DFT results

rock-salt quicklime (No. 225) by SevenNet-l3i5 (machine-learned potential) → volume of the conventional unit cell 113.5 Å³, number of atoms in the cell 8
C14H4Te12 (No. 2) by HSE06+D3(BJ) → conventional cell volume (Z = 1) 579.2 Å³
thallic oxide (No. 51) by r2SCAN meta-GGA → unit-cell volume 150.1 Å³, number of atoms in the cell 10
Ga2SeS (No. 160) by rev-vdW-DF2 → volume of the conventional unit cell (hexagonal axes) 280.0 Å³, number of formula units Z 3, volume per atom 23.34 Å³
zinc-blende ZnTe by r²SCAN+rVV10 → unit cell volume (Z = 4) 225.0 Å³
Na4SSe (No. 38) by SevenNet-l3i5 (machine-learned potential) → unit cell volume 267.9 Å³, number of formula units Z 2
Mo6SnPb (No. 123) by r2SCAN meta-GGA → volume of the unit cell 135.6 Å³, number of atoms in the cell 8
CdZr3N (No. 63) by DFT (PBEsol) → conventional cell volume (20 atoms) 356.9 Å³
LuMg2SbO6 (No. 146) by HSE06 hybrid DFT → volume of the unit cell (hexagonal axes) 344.1 Å³, number of formula units Z 3
Fe8Ge2Si9 (No. 65) by r2SCAN meta-GGA → cell volume V 901.4 Å³, number of formula units Z 4
La2Ni2Sn3Sb (No. 51) by r2SCAN meta-GGA → volume of the unit cell (Z = 2) 378.4 Å³, volume per atom 23.65 Å³
rock-salt SnTe (Fm-3m) by vdW-DF-cx → unit-cell volume (Z = 4) 251.9 Å³